First-principles data

* Ta₄Pd (#87): DFT-HSE06 unit cell volume (10 atoms) 174.6 Å³
* Ru2AgCuNi2 (Pm): DFT-PBEsol unit cell volume 76.61 Å³, number of formula units Z 1
* antifluorite Na₂O: DFT-r2SCAN unit cell volume (Z = 4) 166.2 Å³
* Sc₄GeO₈ (#12): DFT (LDA) unit cell volume (26 atoms) 297.0 Å³
* InN: PET-OMAD-S+D3(BJ) (machine-learned potential) unit cell volume 60.91 Å³, number of atoms in the cell 4
* Pb3SiSe (Imma): DFT-r2SCAN unit cell volume (Z = 4) 614.3 Å³
* EuZrAs₂ (#166): DFT-r2SCAN unit cell volume (hexagonal axes, 12 atoms) 284.0 Å³, volume per atom 23.67 Å³
* K₂AgMnCl₅ (#36): r2SCAN+U+rVV10 unit cell volume 899.6 Å³, number of formula units Z 4, volume per atom 24.99 Å³
* RbAu (Pm-3m): DFT-PBE unit cell volume 73.88 Å³, number of atoms in the cell 2
* CaPdAl₄ (#63): DFT-PBEsol unit cell volume (24 atoms) 443.7 Å³
* RbKHgSb (#186): MS-B86bl unit cell volume 330.0 Å³, number of atoms in the cell 8
* MgNiGa2 (Cmcm): r2SCAN+rVV10 unit cell volume 241.3 Å³, number of atoms in the cell 16
* CdI2-type NiO₂: HSE06+D3 unit cell volume (3 atoms) 30.25 Å³, volume per atom 10.08 Å³
* Bi₄Sn₃O₁₂ (#139): r2SCAN+D3(BJ) unit cell volume 517.6 Å³, number of atoms in the cell 38
* hcp Ar (#194): r2SCAN+D3(BJ) (remark: doubtful: two programs disagree under rVV10) unit cell volume 74.30 Å³, number of atoms in the cell 2
* LaAuF6 (Fm-3m): DFT-r2SCAN unit cell volume 692.0 Å³, number of atoms in the cell 32
* VWRu₄CuGe (#123): DFT-r2SCAN unit cell volume (8 atoms) 108.4 Å³
* Zr₆CP₅ (#12): DFT-PBEsol unit cell volume 411.6 Å³, number of formula units Z 2
* PdInPb (#216): DFT-r2SCAN unit cell volume (12 atoms) 284.2 Å³
* Ce₄Y₂O₁₁ (#115): DFT-r2SCAN unit cell volume (Z = 1) 238.7 Å³
* MoPt2Au2 (P-3m1): rev-vdW-DF2 unit cell volume 81.29 Å³, number of atoms in the cell 5, volume per atom 16.26 Å³
* ZrTaNb₁₄ (#65): DFT-r2SCAN unit cell volume (32 atoms) 585.0 Å³
* ordered In₁.₅Al₀.₅SbTe₃ (#12): DFT-HSE06 unit cell volume 751.9 Å³, number of atoms in the cell 24
* Hf2MnFeIr2Al2 (P-4m2): DFT-r2SCAN unit cell volume (8 atoms) 122.8 Å³
* Hf₃TiO₈ (#71): DFT-PBEsol unit cell volume 282.7 Å³, number of formula units Z 2
* Pd₂In₃ (#164): optB88-vdW unit cell volume (Z = 1) 105.0 Å³
* TiHfCAs (#187): DFT-HSE06 unit cell volume (Z = 2) 115.5 Å³
* MgGeO₃ (#11): r2SCAN+rVV10 unit cell volume (Z = 2) 119.4 Å³
* CsRbCa₂Sb₂ (#99): MS0 unit cell volume 259.1 Å³, number of formula units Z 1
* rock-salt TiN (Fm-3m): PET-OMat-S (machine-learned potential) unit cell volume 76.99 Å³, number of atoms in the cell 8
* Cs2Ga2AsPO (Cm): WC unit cell volume (14 atoms) 351.8 Å³
* CuTh₂PN₂ (#194): DFT-r2SCAN unit cell volume (Z = 2) 209.9 Å³